Calculated properties

## Cr₃GeC₂ in P6₃/mmc
r2SCAN results
volume: 10.9 Å³ per atom

## NaHgPO₄ in Cmcm, calculated at 300 K
r2SCAN results
third-order anharmonic force in classically sampled thermal configurations as a percent of the harmonic force: 15

## Mg2TaN3 in C2/c, +0.75% uniaxial strain along [010]
LDA results
hole effective mass mh* harmonically averaged over directions: 0.598 mₑ

## NiSc₂SiO₆ in R3̄
PBEsol results
compression modulus: 165 GPa

## Y₅Sb₄S in I4/m
r2SCAN+rVV10 results
centre of gravity of the occupied S 3p states with respect to the Fermi energy: -4.79 eV

## SrPdGe₃ in I4mm
r2SCAN results
elastic constant C11: 109 GPa
elastic constant C12: 63.7 GPa
elastic constant C13: 63.9 GPa
elastic constant C33: 120 GPa
elastic constant C44: 38.2 GPa
elastic constant C66: 32.4 GPa

## Ca3RuGa3Ge2 in P-62m
r2SCAN results
absorptive part of the interband relative permittivity at 0.5 eV: 15
absorptive part of the interband relative permittivity at 0.75 eV: 22
absorptive part of the interband relative permittivity at 1 eV: 37
absorptive part of the interband relative permittivity at 1.25 eV: 19
absorptive part of the interband relative permittivity at 1.5 eV: 20
absorptive part of the interband relative permittivity at 2 eV: 18

## Co₂CuGe in I4/mmm
r2SCAN results
ΘCW: -325 K

## Co3Cu2Al9 in P63/mmc
r2SCAN results
volume: 13.6 Å³ per atom

## TiN/SiGe(001) stack
r2SCAN results
interfacial energy γ: 1.70 J/m2

## BaPt₂SbAs in P2₁/m
r2SCAN results
absorptive part of the interband relative permittivity at 0.5 eV: 45
absorptive part of the interband relative permittivity at 0.75 eV: 27
absorptive part of the interband relative permittivity at 1 eV: 23
absorptive part of the interband relative permittivity at 1.25 eV: 24
absorptive part of the interband relative permittivity at 1.5 eV: 19
absorptive part of the interband relative permittivity at 2 eV: 11

## ZrSn₂Se₄ in Pbam, p-type conduction
HSE06 + spin-orbit coupling results
Seebeck coefficient (1e+18 cm⁻³ doping, 900 K): 448 μV K⁻¹
Seebeck coefficient (1e+19 cm⁻³ doping, 900 K): 437 μV K⁻¹
Seebeck coefficient (1e+20 cm⁻³ doping, 900 K): 250 μV K⁻¹
Seebeck coefficient (1e+21 cm⁻³ doping, 900 K): 92 μV K⁻¹

## Ru3Si in P4/mmm
r2SCAN results
number of electrons in occupied 4d states per Ru atom: 7.3
centre of gravity of the occupied Ru 4d states with respect to the Fermi energy: -3.14 eV
number of electrons in occupied 3p states per Si atom: 2.6
centre of gravity of the occupied Si 3p states with respect to the Fermi energy: -5.28 eV

## BaMgAu₅Si₂ in P4/mmm
r2SCAN results
volume-normalised absorption cross-section of a small spherical particle in water over 400–700 nm: 22 μm²/μm³
volume-normalised absorption cross-section of a small spherical particle in water over 700–1350 nm: 5.5 μm²/μm³

## In₂Al₂N₃P in Cm, +1.5% strain along [001], no Poisson relaxation
r2SCAN results
average nearest-neighbor distance: 2.028 Å
shortest center-to-vertex distance in the P coordination polyhedron: 2.280 Å
distance from P to its farthest first-shell neighbor: 2.421 Å

## KTl₂CdCl₅ in Immm
r2SCAN+rVV10 shifted to the HSE06 gap results
direct absorption onset at α = 1 μm⁻¹: 4.19 eV
calculated absorption onset energy minus bandgap: 0.14 eV
direct absorption onset at α = 10 μm⁻¹: 5.04 eV
direct optical absorption coefficient α at λ = 589 nm: 0.00 per μm
ideal solar conversion efficiency of a 0.5 micron thick PV cell without phonon-assisted absorption: 0.0 %

## CH₃CsN₂O in P2₁2₁2₁, n-type conduction
HSE06 + spin-orbit coupling results
maximum S²σ/τ at 600 K: 10 ×10¹⁰ W/(m K² s)
maximum S²σ/τ at 900 K: 18 ×10¹⁰ W/(m K² s)

## Zr₂Ag in P4/nmm
r2SCAN results
absorptive part of the interband relative permittivity at 3 eV: 16
absorptive part of the interband relative permittivity at 5 eV: 7.5

## Er₂NCl₃ in C2/m
r2SCAN+rVV10 shifted to the HSE06 gap results
remark: 4f levels left out
direct absorption onset at α = 1 μm⁻¹: 3.86 eV
calculated absorption onset energy minus bandgap: 0.80 eV
direct absorption onset at α = 10 μm⁻¹: 4.64 eV
direct optical absorption coefficient α at λ = 589 nm: 0.00 per μm
ideal solar conversion efficiency of a 0.5 micron thick PV cell without phonon-assisted absorption: 0.1 %

## YAlO3 in Pnma, Zr on Y's site
r2SCAN with HSE06 band edges results
unpaired electron number in the q = +1 state: 0.00
unpaired electron number in the q = 0 state: 1
unpaired electron number in the q = -1 state: 2
unpaired electron number in the q = -2 state: 3

## ScGeSbTe4 in Pnma, temperature: 900, bands: hse06, carriers: holes, doping: 19
AMSET without the carriers' screening of phonons (r2SCAN's bands fitted to HSE06's, with spin-orbit coupling) results
p-type carrier mobility at 900 K computed with AMSET: 39 cm2/V·s
μh (AMSET, 900 K, second-best axis): 34 cm2/V·s
relative contribution of polar optical phonons to hole scattering in the pure crystal at 900 K: 93 %
hole POP scattering rate at 900 K (undoped crystal): 121.5 per ps
AMSET carrier mobility at a p-type doping level of 10¹⁹ cm⁻³ and T = 900 K: 37 cm2/V·s
AMSET electrical conductivity at 900 K for a hole concentration of 10¹⁹ cm⁻³: 67 S/cm

## KMg₄Bi₃ in R3̄m
r2SCAN+D3(BJ) results
volume: 31.3 Å³ per atom

## Li₂CuTaS₄ in Pc
r2SCAN results
mean bond length between the Ta site and its 4 nearest neighbours: 2.287 Å

## CsK2Ho(PO4)2 in P-3m1, Cs on K's site, in the growth that favours it most
r2SCAN with HSE06 band edges results
defect formation energy at the valence band maximum (q = 0): 0.18 eV